Calculated properties

formula	space group	theory	remark	longitudinal speed of sound [km s⁻¹]	S-wave velocity V_S [km s⁻¹]	average sound velocity [km s⁻¹]	Debye temperature (Θ_D) [K]	lower limit of lattice thermal conductivity [W/mK]
Hf4ZnAlC2	P-6m2	r²SCAN	metallic, and in good metals electrons carry most of the heat	4.90	2.84	3.16	370	0.91
Nb4As3	Cmcm	r²SCAN	metallic, and in good metals electrons carry most of the heat	5.94	3.23	3.61	414	1.0